DFT results

PET-OMat-S (machine-learned potential) predicts that cubic InRu (#221) has a volume of the unit cell (2 atoms) of 33.86 Å³ and a volume per atom of 16.93 Å³. r2SCAN meta-GGA predicts that rock-salt gallium mononitride (#225) has a cell volume (8 atoms) of 75.40 Å³. DFT-LDA predicts that cubic SnSe2 (stannic selenide) (#205) has a conventional cell volume (Z = 4) of 332.0 Å³ and a volume per atom of 27.66 Å³. BLYP predicts that LaN2 (C2/c) has a conventional cell volume (Z = 4) of 187.1 Å³. r2SCAN meta-GGA predicts that B2 ScMg has a volume of the conventional unit cell of 46.48 Å³ and a number of atoms in the cell of 2. r2SCAN+D3(BJ) gives SiSe2 (C2221) a cell volume V (24 atoms) of 668.1 Å³. r2SCAN+SOC gives tetragonal Ag2CuVTe4 (#111) a volume of the unit cell of 241.7 Å³ and a number of atoms in the cell of 8. DFT (PBE) gives CdSnF6 (R-3) a unit cell volume (hexagonal axes, Z = 3) of 400.2 Å³. DFT (PBE) gives tetragonal TiVO4 (#109) a unit cell volume (24 atoms) of 249.1 Å³. MACE-MPA-0 (machine-learned potential) gives SnO2 (P6222) a volume of the conventional unit cell of 206.6 Å³ and a number of atoms in the cell of 9. PET-OMat-S (machine-learned potential) gives tetragonal Ga2Al2P3N (#121) a volume of the unit cell of 573.6 Å³ and a number of atoms in the cell of 32. DFT (PBEsol) gives trigonal MgTlO6Br (#163) a unit-cell volume of 207.9 Å³ and a number of atoms in the cell of 18. r2SCAN meta-GGA gives cubic La4Ge3 (#220) a cell volume V (Z = 4) of 829.6 Å³ and a volume per atom of 29.63 Å³. r2SCAN meta-GGA predicts that monoclinic Ag4ScF7 (#12) has a conventional cell volume of 357.4 Å³ and a number of formula units Z of 2. rigid-ion Morse (force field) gives rhombohedral ScAlO3 (scandium orthoaluminate) (#161) a volume of the conventional unit cell (hexagonal axes) of 301.2 Å³ and a number of formula units Z of 6. MACE-MPA-0 (machine-learned potential) predicts that cubic HfRuFe4 (#216) has a unit-cell volume (24 atoms) of 323.0 Å³.